First-principles data

crystal	space group	method	result
orthorhombic VTaO4	Cmmm, No. 65	SevenNet-l3i5 (machine-learned potential)	conventional cell volume (12 atoms) 138.4 Å³
CoFe2HfO6	R3	r2SCAN+U	cell volume V (hexagonal axes) 325.2 Å³; number of formula units Z 3
triclinic manganese thiochromite	P-1, No. 2	DFT-PBEsol	volume of the unit cell 109.8 Å³; number of formula units Z 1; volume per atom 15.68 Å³
CrCo2	P63/mmc	SG4	volume of the unit cell 61.94 Å³; number of formula units Z 2; volume per atom 10.32 Å³
Tl2Ac2CdSe5	P3m1	DFT-r2SCAN	cell volume (10 atoms) 334.9 Å³; volume per atom 33.49 Å³
monoclinic Ti3ZrSSe7	Cm, No. 8	rev-vdW-DF2	cell volume 529.6 Å³; number of atoms in the cell 24
Ba4SiGe3N8	P-4	DFT-r2SCAN	conventional cell volume 247.3 Å³; number of formula units Z 1
monoclinic Hf2Mn2CeO8	C2/m, No. 12	DFT-HSE06	cell volume V (Z = 2) 349.4 Å³
rhombohedral AuLaO2	R-3m, No. 166	MACE-MPA-0 (machine-learned potential)	cell volume (hexagonal axes) 235.3 Å³; number of formula units Z 3; volume per atom 19.61 Å³
trigonal Zn5Hg3S7Se	P3m1, No. 156	r2SCAN+SOC	volume of the unit cell 354.4 Å³; number of formula units Z 1
orthorhombic Ni5Co5La2	Pmmm, No. 47	DFT-r2SCAN	unit cell volume 172.7 Å³; number of formula units Z 1; volume per atom 14.39 Å³
monoclinic Pt4VNb3Si4	Pm, No. 6	PET-OMat-S (machine-learned potential)	unit cell volume 181.6 Å³; number of formula units Z 1
Sc2Te	P4/nmm	AM05	unit cell volume (Z = 2) 147.8 Å³
tetragonal Zn2Ni4RhCoC2	I4/mmm, No. 139	PET-OMat-S (machine-learned potential)	volume of the conventional unit cell (Z = 2) 220.8 Å³
Mg7V	I4/mmm	DFT-PBE	unit cell volume 343.7 Å³; number of atoms in the cell 16
rhombohedral InRb2AsBr6	R-3, No. 148	DFT-HSE06	unit cell volume (hexagonal axes) 1099 Å³; number of atoms in the cell 30